Calculated properties

Compound & Symmetry & System & Theory & Remark & top zone-centre optical mode [1/cm] \\
\hline
Pb5I2F8 & R3m & - & r²SCAN+rVV10 & has imaginary modes; without LO-TO splitting & 387 \\
SrSiAs$_2$ & I-42d & - & r²SCAN+rVV10 & without LO-TO splitting & 407 \\
orthorhombic CaVO$_3$ & - & - & r²SCAN+U & without LO-TO splitting & 775 \\
L12 Ni$_3$Pd & - & - & SevenNet-0 (machine-learned potential) & without LO-TO splitting & 249 \\
InGa$_4$P$_2$Sb$_3$ & R3m & at 4 GPa & PET-OMat-S (machine-learned potential) & without LO-TO splitting & 358 \\
Ni2AuCuIn2 & P-6m2 & - & HSE06 & without LO-TO splitting & 215 \\
SrCa$_2$Bi$_2$ & P-3m1 & - & r²SCAN+rVV10 & without LO-TO splitting & 183 \\
Gd2Si2O7 & C2/m & - & r²SCAN & without LO-TO splitting & 1064 \\
KMnAs & P4/nmm & - & r²SCAN+rVV10 & without LO-TO splitting & 233 \\
C12H2AgCl2N4 & P2/c & - & r²SCAN+rVV10 & without LO-TO splitting & 3192 \\
TiNbSi & P4/nmm & - & PBEsol & without LO-TO splitting & 389 \\
alpha-TiCr$_2$ & - & - & MACE-MPA-0 (machine-learned potential) & without LO-TO splitting & 365 \\
Ra2YBiO6 & C2/m & - & PBEsol & without LO-TO splitting & 678 \\
Zn4SSe2Te & Pmm2 & - & LDA & without LO-TO splitting & 298 \\
IO$_2$F (iodyl fluoride) & Cc & +3% biaxial strain in the (010) plane, other dimensions held & r²SCAN+D3(BJ) & doubtful: it relaxed to a cell whose proportions differ from the given one's by over 8%; without LO-TO splitting & 893 \\
PdNiGaAl & P4mm & - & HSE06 & without LO-TO splitting & 317 \\
SrPtP & P-6m2 & - & HSE06 & without LO-TO splitting & 312 \\
La$_3$Y$_3$Zn$_3$AlGa$_2$ & Imm2 & - & r²SCAN & without LO-TO splitting & 229 \\
VMoNbS$_6$ & Cm & - & r²SCAN+D3(BJ) & without LO-TO splitting & 425 \\
NbZrCGe & P-6m2 & - & MACE-MPA-0 (machine-learned potential) & without LO-TO splitting & 508 \\
Ba4Te3Se & Pm-3m & - & PBEsol & without LO-TO splitting & 113 \\
CaInI$_3$ & R3m & - & PBEsol & without LO-TO splitting & 178 \\
SrSc$_2$S$_4$ & I422 & on the lattice of SrAl2S4 & PBEsol & without LO-TO splitting & 459 \\
LiZnPO$_4$ (lithium zinc phosphate) & I-4 & - & AM05 & without LO-TO splitting & 990 \\
CdZn$_4$Te$_5$ & Imm2 & - & PET-OMAD-S (machine-learned potential) & without LO-TO splitting & 189 \\
FeCu$_8$ & I4/mmm & - & EAM (force field) & without LO-TO splitting & 245 \\
CaF2-type nickel disilicide & - & - & r²SCAN & without LO-TO splitting & 333 \\
BaZnO2 & Cmcm & - & PBEsol & without LO-TO splitting & 633 \\
full-Heusler Sr$_2$AuBi & - & - & r²SCAN+rVV10 & without LO-TO splitting & 119 \\
Ag$_2$Al & Cm & - & PBEsol & without LO-TO splitting & 261 \\
Y5Al3C4 & P4/mbm & - & r²SCAN & without LO-TO splitting & 579 \\
BaAu2GeSe2S2 & C2 & - & r²SCAN+rVV10 & without LO-TO splitting & 365 \\